Computed values

FeTa3Zr2 (R-3m, #166) by r2SCAN meta-GGA => shortest Ta–Fe bond length 2.63 Å, shortest Zr–Ta bond length 3.06 Å
AcCs3Np2O9 (P-3m1, #164) by r2SCAN+U => shortest Np–O bond length 2.02 Å, shortest Ac–O bond length 2.52 Å, shortest Cs–O bond length 3.12 Å
Al2EuSe4 (Cccm, #66) by r2SCAN+rVV10 => shortest Al–Se bond length 2.38 Å, shortest Eu–Se bond length 3.20 Å
C10H10F3NO7 (P-1, #2) by r2SCAN+rVV10 => shortest H–O bond length 1.00 Å, shortest H–N bond length 1.02 Å, shortest C–H bond length 1.08 Å, shortest C–O bond length 1.21 Å, shortest C–F bond length 1.33 Å
Rb3UNp2Se6 (C2/m) by r2SCAN+rVV10 => shortest Np–Se bond length 2.96 Å, shortest U–Se bond length 2.96 Å, shortest Rb–Se bond length 3.43 Å
zinc sulphide (P3m1, #156) by r2SCAN meta-GGA => shortest Zn–S bond length 2.33 Å
SrCuSn (P-6m2) by r2SCAN meta-GGA => shortest Cu–Sn bond length 2.64 Å, shortest Sr–Cu bond length 3.42 Å
Al4Au4Pd3 (Immm, #71) by r2SCAN meta-GGA => shortest Au–Al bond length 2.60 Å, shortest Pd–Al bond length 2.61 Å
Ba2GeNZn (P21/m, #11) by r2SCAN+rVV10 => shortest Zn–N bond length 1.91 Å, shortest Zn–Ge bond length 2.51 Å, shortest Ba–N bond length 2.69 Å
Ag2CdGeSe3Te (Cm, #8) by r2SCAN+rVV10 => shortest Ge–Se bond length 2.37 Å, shortest Ge–Te bond length 2.59 Å, shortest Ag–Se bond length 2.60 Å, shortest Cd–Se bond length 2.68 Å
LaGa2Si2 (P-3m1) by r2SCAN meta-GGA => shortest Ga–Si bond length 2.50 Å, shortest La–Si bond length 3.14 Å
AlFe2Pd8 (C2/m, #12) by r2SCAN meta-GGA => shortest Fe–Pd bond length 2.58 Å, shortest Pd–Al bond length 2.60 Å
CuNiSeS (R3m) by r2SCAN meta-GGA => shortest Ni–S bond length 2.16 Å, shortest Cu–S bond length 2.24 Å, shortest Ni–Se bond length 2.32 Å
Cs3Dy2Se6Tm (C2/m, #12) by r2SCAN+rVV10 => shortest Tm–Se bond length 2.85 Å, shortest Dy–Se bond length 2.88 Å, shortest Cs–Se bond length 3.55 Å
CCuO5Sr2 (I-42m, #121) by r2SCAN+U => shortest C–O bond length 1.29 Å, shortest Cu–O bond length 1.93 Å, shortest Sr–O bond length 2.55 Å
In2PdPt (Fm-3m, #225) by r2SCAN meta-GGA => shortest Pd–In bond length 2.84 Å, shortest Pt–In bond length 2.84 Å
calcium-ferrite-type CaCr2O4 by r2SCAN+U => shortest Cr–O bond length 1.98 Å, shortest Ca–O bond length 2.35 Å
AlGaGe2Sr3 (Imm2, #44) by r2SCAN meta-GGA => shortest Ga–Al bond length 2.48 Å, shortest Al–Ge bond length 2.54 Å, shortest Ga–Ge bond length 2.56 Å, shortest Sr–Ga bond length 3.30 Å, shortest Sr–Al bond length 3.32 Å
CaRhSi2 (Cmcm, #63) by r2SCAN meta-GGA => shortest Rh–Si bond length 2.36 Å, shortest Ca–Si bond length 3.12 Å
AgSbTe2 (P4/mmm) by r2SCAN+rVV10 => shortest Ag–Te bond length 3.01 Å, shortest Sb–Te bond length 3.01 Å
Ga3MgY (Cmcm, #63) by r2SCAN meta-GGA => distance between nearest gallium atoms 2.40 Å, shortest Mg–Ga bond length 2.71 Å, shortest Y–Ga bond length 3.16 Å
C17H13FO2 (P-1, #2) by r2SCAN+rVV10 => shortest H–O bond length 0.97 Å, shortest C–H bond length 1.08 Å, shortest C–F bond length 1.35 Å, shortest C–O bond length 1.36 Å, distance between nearest carbon atoms 1.37 Å
F4La2S (P42/mnm, #136) by r2SCAN meta-GGA => shortest La–F bond length 2.46 Å, shortest La–S bond length 2.97 Å
Cs2Cu2K4O5 (C2, #5) by r2SCAN+U => shortest Cu–O bond length 1.84 Å, shortest K–O bond length 2.58 Å, shortest Cs–O bond length 3.04 Å